Computed values

With PBEsol+DMFT, we obtain for Hf3Ir3Co3Al2In (Imm2) a coefficient of the T-linear term in the electronic heat capacity of 64.81 mJ/(mol K²).
With PBEsol+DMFT, we obtain for LaFe2Sn (P6_3/mmc) (on the lattice of LaFe2Ge) a coefficient of the T-linear term in the electronic heat capacity of 68.04 mJ/(mol K²).
Calculations on Ni8CuRhAl10 (I4/mmm) (+4.5% biaxial strain in the (001) plane) with PBEsol+DMFT yield a coefficient of the T-linear term in the electronic heat capacity of 21.62 mJ/(mol K²).
Calculations on Cr3Pd (Pm-3n) with PBEsol+DMFT yield a coefficient of the T-linear term in the electronic heat capacity of 23.064 mJ/(mol K²).
With PBEsol+DMFT, we obtain for a (111)-oriented Pd2P surface (Fm-3m) (9.8 Å film) a coefficient of the T-linear term in the electronic heat capacity of 2.832 mJ/(mol K²).
With PBEsol+DMFT, we obtain for Co3Cu (P63/mmc) a coefficient of the T-linear term in the electronic heat capacity of 141.20 mJ/(mol K²).
Calculations on Ti2ZnAl2Ga (P2/m) with PBEsol+DMFT yield a coefficient of the T-linear term in the electronic heat capacity of 7.668 mJ/(mol K²).
Calculations on B11 TiAg (P4/nmm) with PBEsol+DMFT yield a coefficient of the T-linear term in the electronic heat capacity of 1.880 mJ/(mol K²).
Calculations on a film, in (100) orientation, of RuIr2Co (about 8 Å thick ({110} on the underlying tetragonal axes)) with PBEsol+DMFT yield a coefficient of the T-linear term in the electronic heat capacity of 23.260 mJ/(mol K²).
Calculations on a (010)-oriented LaRh2Zn5 surface (Immm) (7.5 Å film) with PBEsol+DMFT yield a coefficient of the T-linear term in the electronic heat capacity of 8.920 mJ/(mol K²).
With PBEsol+DMFT, we obtain for RhPtZnIn (Pmmm) a coefficient of the T-linear term in the electronic heat capacity of 2.560 mJ/(mol K²).
With PBEsol+DMFT, we obtain for RuCo2Rh6 (Immm) a coefficient of the T-linear term in the electronic heat capacity of 36.900 mJ/(mol K²).
Calculations on a (10-10)-oriented MgYNi2Ga2 surface (P-3m1) (3.6 Å film) with PBEsol+DMFT yield a coefficient of the T-linear term in the electronic heat capacity of 10.176 mJ/(mol K²).
Calculations on the (001) surface of Ta5Nb2 (I4/mmm) (11.5 Å film) with PBEsol+DMFT yield a coefficient of the T-linear term in the electronic heat capacity of 20.216 mJ/(mol K²).
Calculations on a (0001)-oriented Co3Zn2Ge2 surface (R-3m) (6.4 Å film) with PBEsol+DMFT yield a coefficient of the T-linear term in the electronic heat capacity of 10.927 mJ/(mol K²).
Calculations on Ru4FeAl3 (P4/mmm) with PBEsol+DMFT yield a coefficient of the T-linear term in the electronic heat capacity of 24.448 mJ/(mol K²).
With PBEsol+DMFT, we obtain for Ta2TiSiC4 (P3m1) (P3m1 order with 30% unlike pairs) a coefficient of the T-linear term in the electronic heat capacity of 8.312 mJ/(mol K²).
With PBEsol+DMFT, we obtain for Cr2N (P4_2/mnm) a coefficient of the T-linear term in the electronic heat capacity of 15.354 mJ/(mol K²).
With PBEsol+DMFT, we obtain for RuWO5 (Amm2) a coefficient of the T-linear term in the electronic heat capacity of 5.775 mJ/(mol K²).
Calculations on La2MnCo3P4 (P-4m2) with PBEsol+DMFT yield a coefficient of the T-linear term in the electronic heat capacity of 16.50 mJ/(mol K²).
Calculations on MnFe3Si4 (R3) with PBEsol+DMFT yield a coefficient of the T-linear term in the electronic heat capacity of 26.968 mJ/(mol K²).
Calculations on MnFe (Cmmm) with PBEsol+DMFT yield a coefficient of the T-linear term in the electronic heat capacity of 14.590 mJ/(mol K²).
Calculations on the (001) surface of Ti3W (Cmcm) (4.4 Å film) with PBEsol+DMFT yield a coefficient of the T-linear term in the electronic heat capacity of 20.600 mJ/(mol K²).
With PBEsol+DMFT, we obtain for CuMoSe4 (P-1) a coefficient of the T-linear term in the electronic heat capacity of 7.692 mJ/(mol K²).
Calculations on a film, in (010) orientation, of Ti4In (about 8 Å thick ({001} on the underlying tetragonal axes), with Tl for the outermost In) with PBEsol+DMFT yield a coefficient of the T-linear term in the electronic heat capacity of 35.815 mJ/(mol K²).
Calculations on RuPt (Pm-3m) with PBEsol+DMFT yield a coefficient of the T-linear term in the electronic heat capacity of 8.602 mJ/(mol K²).
With PBEsol+DMFT, we obtain for LaNiIn2Si (Imm2) (on the lattice of LaPdIn2Si) a coefficient of the T-linear term in the electronic heat capacity of 3.590 mJ/(mol K²).
Calculations on TiHfN2 (R-3m) with PBEsol+DMFT yield a coefficient of the T-linear term in the electronic heat capacity of 4.360 mJ/(mol K²).
With PBEsol+DMFT, we obtain for NiTlSe (C2/m) a coefficient of the T-linear term in the electronic heat capacity of 2.616 mJ/(mol K²).
With PBEsol+DMFT, we obtain for Co7Ag (P-6m2) (+2.4% uniaxial strain along [11-20]) a coefficient of the T-linear term in the electronic heat capacity of 176.48 mJ/(mol K²).
With PBEsol+DMFT, we obtain for TaCoNiGa (P-42m) a coefficient of the T-linear term in the electronic heat capacity of 14.824 mJ/(mol K²).
With PBEsol+DMFT, we obtain for Cs2LaRuO6 (I4/mmm) a coefficient of the T-linear term in the electronic heat capacity of 24.64 mJ/(mol K²).